Within hybrid DFT (HSE06), LiHoCu2Cl6 (space group Pmn2_1) (remark: 4f levels left out) is found to have a calculated least direct gap of 4.54 eV. Within r2SCAN+U, Mn3F7 (space group Cc) is found to have a calculated least direct gap of 1.18 eV.